Within r²SCAN+rVV10, Rb2Ag2HgCl6 in R-3m is found to have an electrons per atom (filled shells, Cl 3p) of 5.7 and a band centre from the valence band top (filled shells, Cl 3p) of -2.17 eV.
Sr6Ca2Co3Fe5O24 in P2 was studied in r²SCAN+U, where its volume equals 11 Å³ per atom.